DFT results

Crystal  Symmetry  Method  Refractive index n (HSE06)  HSE06 birefringence
ilmenite CdTiO3  -  HSE06, on the structure from r2SCANh, of the electrons alone, at long wavelengths  2.175  0.145
RbLuF4  No. 14  HSE06, on the structure from r2SCAN, of the electrons alone, at long wavelengths  1.450  0.020